DFT results

crystal; symmetry; system; theory; a-axis lattice thermal conductivity of a single 100 nm grain [W/m-K]; b-axis lattice thermal conductivity of a single 100 nm grain [W/m-K]; phonon thermal conductivity in the c direction inside one 100 nm grain [W/m-K]
Sr4Cu2O7; P21/c, No. 14; 300 K; r²SCAN; 3.1; 2.6; 2.8